| crystal | symmetry | case | functional | remark | energy of formation [eV/atom] |
|---|---|---|---|---|---|
| PrVO4 | P21/c | - | r2SCAN+rVV10 | - | -3.25 |
| Sc3TiNiPt | P4/mmm | 1 + 1 superlattice | DFT-PBEsol | doubtful | -0.53 |
| Ga4BP5 | I-4m2 | - | DFT (r2SCAN) | - | -0.37 |
| Co-Cu-Be compound Co5Cu3Be8 | Pm-3m | - | DFT-PBEsol | - | -0.28 |
| zirconium orthogermanate | Cmmm | - | SevenNet-0 (machine-learned potential) | - | -2.43 |
| Ag3Br2F6Ge | C2/m | - | DFT (r2SCAN) | - | -1.62 |
| Ni-Au-In-Sn compound Ni2Au2In3Sn | Pmm2 | - | DFT (r2SCAN) | doubtful: it includes the strain energy of another functional's geometry | -0.14 |
| Ta-Nb-Sn compound Ta3NbSn | P4/nmm | - | DFT (r2SCAN) | - | 0.01 |
| potassium hexaboride | Pm-3m | - | BLYP | - | -0.12 |
| magnesium tin nitride | P-4m2 | - | r2SCAN+rVV10 | - | -0.54 |
| Ti-Ag-In compound TiAgIn | P6_3/mmc | - | DFT-PBEsol | - | -0.08 |
| Sr-Cu-Ga compound SrCu2Ga3 | P6/mmm | - | vdW-DF3-opt1 | - | -0.32 |
| La-Ni compound La3Ni2 | C2/m | - | DFT (r2SCAN) | - | -0.23 |
| Br5ClGe2Sr | Cm | - | PET-OMAD-S (machine-learned potential) | - | -1.22 |
| zirconium niobium nitride (ZrNb2N4) | C2/c | NM calculation | DFT (r2SCAN) | - | -1.40 |
| CsInP | C2/m | - | r2SCAN+rVV10 | - | -0.54 |
| perovskite neodymium gallium oxide | - | - | DFT (r2SCAN) | - | -2.93 |
| CaCu2S3SeSi | Cm | - | r2SCAN+SOC | - | -0.97 |
| Ca-Cu-In compound CaCu6In6 | Immm | - | DFT (r2SCAN) | - | -0.16 |
| Ca-Mg-Ga compound Ca3Mg7Ga4 | C2/m | - | DFT (r2SCAN) | - | -0.30 |
| V12Ga3Si | Pmmm | - | DFT (r2SCAN) | - | -0.30 |
| BaAu8Zn4 | I4/mmm | - | DFT (r2SCAN) | - | -0.32 |
| Mg4Cu3 | P6/mmm | - | DFT (r2SCAN) | - | -0.03 |
| CCrMoN | P-3m1 | - | DFT-PBEsol | - | -0.39 |